At the r2SCAN+SOC level, n-type carriers in silver mercury indium sulfide (AgHg2InS4) in Cm (remark: The undoped crystal's own electrons and holes change the coefficient by 10 μV/K or more up to 10¹⁸ per cm³ at 300 K, up to 10¹⁹ at 600 K and up to 10¹⁹ at 900 K, and the second set's often at heavier doping and lower temperature too. Those values hang on the gap, and on giving electrons and holes the same relaxation time. r2SCAN usually makes a gap too narrow. HSE06 gives these bands a gap of 0.68 eV) shows a peak thermoelectric power factor per relaxation time at 300 K for a thermopower magnitude of 100 μV/K or more of 0.81 ×10¹⁰ W/(m K² s) and a peak thermoelectric power factor per relaxation time at 600 K for a thermopower magnitude of 100 μV/K or more of 2.2 ×10¹⁰ W/(m K² s).
According to HSE06+SOC, n-type carriers in trigonal Mg3Sb2 has a maximum PF/τ at 300 K of 17 ×10¹⁰ W/(m K² s), a maximum PF/τ at 600 K of 54 ×10¹⁰ W/(m K² s) and a maximum PF/τ at 900 K of 95 ×10¹⁰ W/(m K² s).
At the HSE06+SOC level, hole transport in BaBiSe2F in P4/nmm shows a maximum PF/τ at 300 K of 12 ×10¹⁰ W/(m K² s), a maximum PF/τ at 600 K of 19 ×10¹⁰ W/(m K² s) and a maximum PF/τ at 900 K of 30 ×10¹⁰ W/(m K² s).
At the HSE06+SOC level, hole transport in Zn2SnSiP4 in I-4 shows a peak thermoelectric power factor per relaxation time at 300 K for a thermopower magnitude of 100 μV/K or more of 17 ×10¹⁰ W/(m K² s).
According to HSE06+SOC, hole transport in MgSe2O5 in Pbcn has a maximum PF/τ at 300 K of 6.7 ×10¹⁰ W/(m K² s), a maximum PF/τ at 600 K of 17 ×10¹⁰ W/(m K² s) and a maximum PF/τ at 900 K of 25 ×10¹⁰ W/(m K² s).
According to HSE06+SOC, n-type carriers in AgSnSbS4 in Imma has a peak thermoelectric power factor per relaxation time at 300 K for a thermopower magnitude of 100 μV/K or more of 2.5 ×10¹⁰ W/(m K² s) and a peak thermoelectric power factor per relaxation time at 600 K for a thermopower magnitude of 100 μV/K or more of 10 ×10¹⁰ W/(m K² s).
At the r2SCAN+SOC level, hole transport in zirconium nickel ruthenium antimonide (Zr2NiRuSb2) in I-42d (remark: The undoped crystal's own electrons and holes change the coefficient by 10 μV/K or more up to 10¹⁸ per cm³ at 600 K and up to 10¹⁹ at 900 K, and the second set's often at heavier doping and lower temperature too. Those values, of which some even have their sign reversed, hang on the gap, and on giving electrons and holes the same relaxation time. HSE06 gives these bands a gap of 0.83 eV) shows a maximum PF/τ at 300 K of 23 ×10¹⁰ W/(m K² s), a maximum PF/τ at 600 K of 53 ×10¹⁰ W/(m K² s) and a maximum PF/τ at 900 K of 70 ×10¹⁰ W/(m K² s).
At the r2SCAN+SOC level, holes in Na3As in P63/mmc (remark: The undoped crystal's own electrons and holes change the coefficient by 10 μV/K or more up to 10¹⁸ per cm³ at 600 K and up to 10¹⁹ at 900 K, and the second set's often at heavier doping and lower temperature too. Those values, of which some even have their sign reversed, hang on the gap, and on giving electrons and holes the same relaxation time. r2SCAN usually makes a gap too narrow. HSE06 gives these bands a gap of 0.66 eV) shows a maximum PF/τ at 300 K of 12 ×10¹⁰ W/(m K² s), a maximum PF/τ at 600 K of 33 ×10¹⁰ W/(m K² s) and a maximum PF/τ at 900 K of 52 ×10¹⁰ W/(m K² s).
According to HSE06+SOC, holes in Y2ScN3 in P-3m1 has a peak thermoelectric power factor per relaxation time at 300 K for a thermopower magnitude of 100 μV/K or more of 9.7 ×10¹⁰ W/(m K² s).
At the r2SCAN+SOC level, n-type carriers in In2AsP in P-4m2 (remark: The undoped crystal's own electrons and holes change the coefficient by 10 μV/K or more up to 10¹⁸ per cm³ at 900 K, and the second set's often at heavier doping and lower temperature too. Those values hang on the gap, and on giving electrons and holes the same relaxation time. r2SCAN usually makes a gap too narrow. HSE06 gives these bands a gap of 0.81 eV) shows a maximum PF/τ at 300 K of 0.78 ×10¹⁰ W/(m K² s), a maximum PF/τ at 600 K of 2.2 ×10¹⁰ W/(m K² s) and a maximum PF/τ at 900 K of 4.1 ×10¹⁰ W/(m K² s).
According to r2SCAN+SOC, electrons in MgBeSi2P4 in I-4 has a maximum PF/τ at 300 K of 7.9 ×10¹⁰ W/(m K² s), a maximum PF/τ at 600 K of 25 ×10¹⁰ W/(m K² s) and a maximum PF/τ at 900 K of 50 ×10¹⁰ W/(m K² s).
At the HSE06+SOC level, hole transport in scheelite-type AgTcO4 shows a maximum PF/τ at 300 K of 25 ×10¹⁰ W/(m K² s), a maximum PF/τ at 600 K of 26 ×10¹⁰ W/(m K² s) and a maximum PF/τ at 900 K of 26 ×10¹⁰ W/(m K² s).
According to r2SCAN+SOC, n-type carriers in CdIn4As4Se in R3m (remark: The undoped crystal's own electrons and holes change the coefficient by 10 μV/K or more up to 10¹⁸ per cm³ at 600 K and up to 10¹⁸ at 900 K, and the second set's often at heavier doping and lower temperature too. Those values hang on the gap, and on giving electrons and holes the same relaxation time. r2SCAN usually makes a gap too narrow. HSE06 gives these bands a gap of 0.35 eV) has a maximum PF/τ at 300 K of 0.45 ×10¹⁰ W/(m K² s), a maximum PF/τ at 600 K of 1.7 ×10¹⁰ W/(m K² s) and a maximum PF/τ at 900 K of 3.4 ×10¹⁰ W/(m K² s).
At the r2SCAN+SOC level, n-type carriers in zinc indium gallium oxide (Zn3InGaO6) in R3m shows a maximum PF/τ at 300 K of 1.9 ×10¹⁰ W/(m K² s), a maximum PF/τ at 600 K of 5.3 ×10¹⁰ W/(m K² s) and a maximum PF/τ at 900 K of 9.6 ×10¹⁰ W/(m K² s).
At the r2SCAN+SOC level, hole transport in mixed-valence perovskite CsAuCl3 (remark: The undoped crystal's own electrons and holes change the coefficient by 10 μV/K or more up to 10¹⁸ per cm³ at 600 K and up to 10¹⁹ at 900 K, and the second set's often at heavier doping and lower temperature too. Those values, of which some even have their sign reversed, hang on the gap, and on giving electrons and holes the same relaxation time. r2SCAN usually makes a gap too narrow. HSE06 gives these bands a gap of 0.94 eV) shows a maximum PF/τ at 300 K of 15 ×10¹⁰ W/(m K² s), a maximum PF/τ at 600 K of 39 ×10¹⁰ W/(m K² s) and a maximum PF/τ at 900 K of 56 ×10¹⁰ W/(m K² s).
At the r2SCAN+SOC level, electrons in Ba2ZnHfS5 in Cmc21 shows a maximum PF/τ at 300 K of 6.3 ×10¹⁰ W/(m K² s), a maximum PF/τ at 600 K of 14 ×10¹⁰ W/(m K² s) and a maximum PF/τ at 900 K of 21 ×10¹⁰ W/(m K² s).
According to r2SCAN+SOC, n-type carriers in copper magnesium gallium selenide (CuMg2GaSe4) in I-42m has a maximum PF/τ at 300 K of 3.0 ×10¹⁰ W/(m K² s), a maximum PF/τ at 600 K of 10 ×10¹⁰ W/(m K² s) and a maximum PF/τ at 900 K of 20 ×10¹⁰ W/(m K² s).
At the r2SCAN+SOC level, hole transport in CuGaGeS4 in I-4 shows a maximum PF/τ at 300 K of 36 ×10¹⁰ W/(m K² s), a maximum PF/τ at 600 K of 59 ×10¹⁰ W/(m K² s) and a maximum PF/τ at 900 K of 61 ×10¹⁰ W/(m K² s).
According to HSE06+SOC, n-type carriers in CaLaON in P4/mmm has a peak thermoelectric power factor per relaxation time at 300 K for a thermopower magnitude of 100 μV/K or more of 3.7 ×10¹⁰ W/(m K² s), a peak thermoelectric power factor per relaxation time at 600 K for a thermopower magnitude of 100 μV/K or more of 12 ×10¹⁰ W/(m K² s) and a peak thermoelectric power factor per relaxation time at 900 K for a thermopower magnitude of 100 μV/K or more of 40 ×10¹⁰ W/(m K² s).
According to r2SCAN+SOC, n-type carriers in calcium magnesium oxide (CaMg3O4) in Pmmm has a maximum PF/τ at 300 K of 2.5 ×10¹⁰ W/(m K² s), a maximum PF/τ at 600 K of 6.9 ×10¹⁰ W/(m K² s) and a maximum PF/τ at 900 K of 12 ×10¹⁰ W/(m K² s).
According to HSE06+SOC, hole transport in scandium aluminum oxide (ScAlO3) in R-3 has a maximum PF/τ at 300 K of 32 ×10¹⁰ W/(m K² s), a maximum PF/τ at 600 K of 42 ×10¹⁰ W/(m K² s) and a maximum PF/τ at 900 K of 45 ×10¹⁰ W/(m K² s).
At the r2SCAN+SOC level, n-type carriers in ZnAlON in Pmc2_1 shows a maximum PF/τ at 300 K of 2.2 ×10¹⁰ W/(m K² s), a maximum PF/τ at 600 K of 6.1 ×10¹⁰ W/(m K² s) and a maximum PF/τ at 900 K of 11 ×10¹⁰ W/(m K² s).
At the r2SCAN+SOC level, hole transport in Na2HPO4·H2O in P-1 (remark: The holes are so heavy that they may hop rather than move in bands, which the calculation assumes) shows a maximum PF/τ at 300 K of 3.3 ×10¹⁰ W/(m K² s), a maximum PF/τ at 600 K of 2.5 ×10¹⁰ W/(m K² s) and a maximum PF/τ at 900 K of 2.3 ×10¹⁰ W/(m K² s).
At the r2SCAN+SOC level, hole transport in platinum thallium arsenide (Pt5TlAs) in P4/mmm (remark: The undoped crystal's own electrons and holes change the coefficient by 10 μV/K or more up to 10²⁰ per cm³ at 300 K, up to 10²¹ at 600 K and up to 10²¹ at 900 K, and the second set's often at heavier doping and lower temperature too. Those values, of which some even have their sign reversed, hang on the overlap, and on giving electrons and holes the same relaxation time. r2SCAN can close a real gap. HSE06 gives these bands no gap) shows a maximum PF/τ at 300 K of 0.24 ×10¹⁰ W/(m K² s), a maximum PF/τ at 600 K of 0.52 ×10¹⁰ W/(m K² s) and a maximum PF/τ at 900 K of 0.31 ×10¹⁰ W/(m K² s).
According to HSE06+SOC, electrons in Ca11Al14O32 in C2 has a maximum PF/τ at 300 K of 3.0 ×10¹⁰ W/(m K² s), a maximum PF/τ at 600 K of 8.4 ×10¹⁰ W/(m K² s) and a maximum PF/τ at 900 K of 15 ×10¹⁰ W/(m K² s).
At the HSE06+SOC level, n-type carriers in strontium calcium indium arsenide (Sr2CaIn2As4) in C2/m shows a maximum PF/τ at 300 K of 9.9 ×10¹⁰ W/(m K² s), a maximum PF/τ at 600 K of 25 ×10¹⁰ W/(m K² s) and a maximum PF/τ at 900 K of 40 ×10¹⁰ W/(m K² s).
At the r2SCAN+SOC level, n-type carriers in indium selenide (InSe2) in C2/m (remark: The undoped crystal's own electrons and holes change the coefficient by 10 μV/K or more up to 10¹⁸ per cm³ at 600 K and up to 10¹⁹ at 900 K, and the second set's often at heavier doping and lower temperature too. Those values hang on the gap, and on giving electrons and holes the same relaxation time. r2SCAN usually makes a gap too narrow. HSE06 gives these bands a gap of 0.87 eV) shows a peak thermoelectric power factor per relaxation time at 300 K for a thermopower magnitude of 100 μV/K or more of 2.1 ×10¹⁰ W/(m K² s).
At the HSE06+SOC level, electrons in CuGaTeSe in Cc shows a peak thermoelectric power factor per relaxation time at 300 K for a thermopower magnitude of 100 μV/K or more of 1.3 ×10¹⁰ W/(m K² s) and a peak thermoelectric power factor per relaxation time at 600 K for a thermopower magnitude of 100 μV/K or more of 10 ×10¹⁰ W/(m K² s).
At the HSE06+SOC level, hole transport in rock-salt GeSe shows a peak thermoelectric power factor per relaxation time at 300 K for a thermopower magnitude of 100 μV/K or more of 3.5 ×10¹⁰ W/(m K² s) and a peak thermoelectric power factor per relaxation time at 600 K for a thermopower magnitude of 100 μV/K or more of 14 ×10¹⁰ W/(m K² s).
At the DFT-HSE06 level, hole transport in lithium erbium sulfide (LiErS2) in R-3m shows a maximum PF/τ at 300 K of 10 ×10¹⁰ W/(m K² s), a maximum PF/τ at 600 K of 34 ×10¹⁰ W/(m K² s) and a maximum PF/τ at 900 K of 61 ×10¹⁰ W/(m K² s).
According to r2SCAN+SOC, n-type carriers in yavapaiite-type BaGe(PO4)2 has a peak thermoelectric power factor per relaxation time at 300 K for a thermopower magnitude of 100 μV/K or more of 3.4 ×10¹⁰ W/(m K² s) and a peak thermoelectric power factor per relaxation time at 600 K for a thermopower magnitude of 100 μV/K or more of 19 ×10¹⁰ W/(m K² s).
At the r2SCAN+SOC level, holes in ZnHfF6 in Fm-3m shows a maximum PF/τ at 300 K of 47 ×10¹⁰ W/(m K² s), a maximum PF/τ at 600 K of 77 ×10¹⁰ W/(m K² s) and a maximum PF/τ at 900 K of 89 ×10¹⁰ W/(m K² s).